Formula  Symmetry  System  Functional  Remark  Result
Bi2O6Se  No. 68  interstitial lithium atom, chemical potential limit: equilibrium with host decomposition phases  r2SCAN with HSE06 band edges  further charges may be stable  formation energy with Fermi level at valence band top (charge +1) -0.13 eV
B4O5N3H7  P21  -  HSE06+D3  -  formation energy -1.3 eV/atom
Ir3VMg2  No. 65  -  DFT-r2SCAN  -  nearest neighbours (V–Ir) 2.56 Å; nearest neighbours (Mg–Ir) 2.62 Å
SnCd2Ag4GeS8  No. 6  -  r2SCAN0  -  theoretical smallest direct gap 2.504 eV